DFT results

formula  symmetry  theory  result
CdAl4As4S  R3m, rhombohedral  r²SCAN  Vzz(Cd) -9.42 ×10²¹ V/m²; EFG asymmetry parameter η at the Cd site 0.00; Vzz(S) 2.82 ×10²¹ V/m²; EFG asymmetry parameter η at the S site 0.00; S quadrupolar coupling constant CQ (absolute value) 4.72 MHz; highest-frequency S NQR line 2.36 MHz
FeAu5  P-62m  r²SCAN  Vzz(Fe) -3.14 ×10²¹ V/m²; EFG asymmetry parameter η at the Fe site 0.00
Mg2ScUO6  R3  r²SCAN+U  Vzz(Sc) 1.23 ×10²¹ V/m²; EFG asymmetry parameter η at the Sc site 0.00; Sc quadrupolar coupling constant CQ (absolute value) 6.56 MHz; highest-frequency Sc NQR line 1.40 MHz
YCoH4  Cmcm, orthorhombic  r²SCAN  Vzz(Y) 4.42 ×10²¹ V/m²; EFG asymmetry parameter η at the Y site 0.01; Vzz(Co) 5.34 ×10²¹ V/m²; EFG asymmetry parameter η at the Co site 0.01; Co quadrupolar coupling constant CQ (absolute value) 54.3 MHz; highest-frequency Co NQR line 11.6 MHz
Sc5Ni2Si  I4/mcm, tetragonal  r²SCAN  Vzz(Ni) -3.95 ×10²¹ V/m²; EFG asymmetry parameter η at the Ni site 0.92; Ni quadrupolar coupling constant CQ (absolute value) 15.5 MHz; highest-frequency Ni NQR line 8.75 MHz; Vzz(Si) -0.01 ×10²¹ V/m²
KMgPO4·6H2O  Pmn21, orthorhombic  r²SCAN+rVV10  Vzz(K) -2.07 ×10²¹ V/m²; EFG asymmetry parameter η at the K site 0.43; K quadrupolar coupling constant CQ (absolute value) 3.02 MHz; highest-frequency K NQR line 1.56 MHz; Vzz(Mg) 0.84 ×10²¹ V/m²; EFG asymmetry parameter η at the Mg site 0.44
Rb3Na2TlBi2  P3m1, trigonal  r²SCAN+rVV10  Vzz(Tl) 0.077 ×10²¹ V/m²; EFG asymmetry parameter η at the Tl site 0.00
Ac2CuO4  I4/mmm, tetragonal  r²SCAN+U  Vzz(Cu) -12.1 ×10²¹ V/m²; EFG asymmetry parameter η at the Cu site 0.00; Cu quadrupolar coupling constant CQ (absolute value) 64.3 MHz; highest-frequency Cu NQR line 32.2 MHz; Vzz(Ac) -32.0 ×10²¹ V/m²; EFG asymmetry parameter η at the Ac site 0.00
BiRhCl6  C2, monoclinic  r²SCAN+rVV10  Vzz(Bi) 14.3 ×10²¹ V/m²; EFG asymmetry parameter η at the Bi site 0.27; Bi quadrupolar coupling constant CQ (absolute value) 145 MHz; highest-frequency Bi NQR line 24.1 MHz; Vzz(Rh) -1.04 ×10²¹ V/m²; EFG asymmetry parameter η at the Rh site 0.91
MgSeO3  Pnma, orthorhombic  r²SCAN  Vzz(Mg) -0.93 ×10²¹ V/m²; EFG asymmetry parameter η at the Mg site 0.66; Mg quadrupolar coupling constant CQ (absolute value) 4.47 MHz; highest-frequency Mg NQR line 1.25 MHz; Vzz(Se) -37.2 ×10²¹ V/m²; EFG asymmetry parameter η at the Se site 0.10
TlIBr  I4/mmm, tetragonal  r²SCAN+rVV10  Vzz(Tl) 1.09 ×10²¹ V/m²; EFG asymmetry parameter η at the Tl site 0.00; Vzz(I) 121 ×10²¹ V/m²; EFG asymmetry parameter η at the I site 0.00; I quadrupolar coupling constant CQ (absolute value) 2015 MHz; highest-frequency I NQR line 605 MHz
C13H9AgN4O3  Cc, monoclinic  r²SCAN+rVV10  Vzz(Ag) -12.5 ×10²¹ V/m²; EFG asymmetry parameter η at the Ag site 0.87
MgCoGe  Pnma, orthorhombic  r²SCAN  Vzz(Mg) -1.15 ×10²¹ V/m²; EFG asymmetry parameter η at the Mg site 0.23; Mg quadrupolar coupling constant CQ (absolute value) 5.55 MHz; highest-frequency Mg NQR line 1.65 MHz; Vzz(Co) 2.43 ×10²¹ V/m²; EFG asymmetry parameter η at the Co site 0.40
HfTiNb4  P-1  r²SCAN  Vzz(Hf) 12.6 ×10²¹ V/m²; EFG asymmetry parameter η at the Hf site 0.78; Hf quadrupolar coupling constant CQ (absolute value) 1031 MHz; highest-frequency Hf NQR line 207 MHz; Vzz(Ti) -1.72 ×10²¹ V/m²; EFG asymmetry parameter η at the Ti site 0.55
Fr3Co2Br8  R-3m  r²SCAN+U+rVV10  Vzz(Co) 0.23 ×10²¹ V/m²; EFG asymmetry parameter η at the Co site 0.00; Co quadrupolar coupling constant CQ (absolute value) 2.31 MHz; highest-frequency Co NQR line 0.495 MHz
RhIr2Zn  C2/m  r²SCAN  Vzz(Rh) 6.29 ×10²¹ V/m²; EFG asymmetry parameter η at the Rh site 0.76; Vzz(Zn) 3.32 ×10²¹ V/m²; EFG asymmetry parameter η at the Zn site 0.40; Zn quadrupolar coupling constant CQ (absolute value) 9.80 MHz; highest-frequency Zn NQR line 2.85 MHz
Ba2Ir2SnSi  P4mm, tetragonal  r²SCAN+rVV10  Vzz(Sn) -5.52 ×10²¹ V/m²; EFG asymmetry parameter η at the Sn site 0.00; Vzz(Si) 1.25 ×10²¹ V/m²; EFG asymmetry parameter η at the Si site 0.00
CuAlGeS4  I-4, tetragonal  r²SCAN  Vzz(Cu) 0.86 ×10²¹ V/m²; EFG asymmetry parameter η at the Cu site 0.00; Cu quadrupolar coupling constant CQ (absolute value) 4.55 MHz; highest-frequency Cu NQR line 2.28 MHz; Vzz(Al) 0.085 ×10²¹ V/m²; EFG asymmetry parameter η at the Al site 0.00
Cs2Mg(SO4)2·6H2O  P21/c, monoclinic  r²SCAN  Vzz(Cs) 3.25 ×10²¹ V/m²; EFG asymmetry parameter η at the Cs site 0.78; Cs quadrupolar coupling constant CQ (absolute value) 0.269 MHz; highest-frequency Cs NQR line 0.054 MHz; Vzz(Mg) -0.79 ×10²¹ V/m²; EFG asymmetry parameter η at the Mg site 0.69
LaAg8Al4  I4/mmm, tetragonal  r²SCAN  Vzz(La) 2.05 ×10²¹ V/m²; EFG asymmetry parameter η at the La site 0.00; La quadrupolar coupling constant CQ (absolute value) 10.2 MHz; highest-frequency La NQR line 2.19 MHz; Vzz(Al) 0.83 ×10²¹ V/m²; EFG asymmetry parameter η at the Al site 0.89
LaFeBC  P4/nmm, tetragonal  r²SCAN  Vzz(La) 8.07 ×10²¹ V/m²; EFG asymmetry parameter η at the La site 0.00; La quadrupolar coupling constant CQ (absolute value) 40.2 MHz; highest-frequency La NQR line 8.62 MHz; Vzz(Fe) 7.05 ×10²¹ V/m²; EFG asymmetry parameter η at the Fe site 0.00
Sc2Mg2Cu3  R-3m, rhombohedral  r²SCAN  Vzz(Sc) 3.02 ×10²¹ V/m²; EFG asymmetry parameter η at the Sc site 0.00; Sc quadrupolar coupling constant CQ (absolute value) 16.1 MHz; highest-frequency Sc NQR line 3.44 MHz; Vzz(Mg) -0.96 ×10²¹ V/m²; EFG asymmetry parameter η at the Mg site 0.00
ErRu2Ge2  I4/mmm, tetragonal  r²SCAN  Vzz(Ru) 4.49 ×10²¹ V/m²; EFG asymmetry parameter η at the Ru site 0.00; Ru quadrupolar coupling constant CQ (absolute value) 50.0 MHz; highest-frequency Ru NQR line 15.0 MHz; Vzz(Ge) 6.34 ×10²¹ V/m²; EFG asymmetry parameter η at the Ge site 0.00
RhPdAl  I4mm, tetragonal  r²SCAN  Vzz(Al) -0.09 ×10²¹ V/m²; EFG asymmetry parameter η at the Al site 0.00; Al quadrupolar coupling constant CQ (absolute value) 0.303 MHz; highest-frequency Al NQR line 0.091 MHz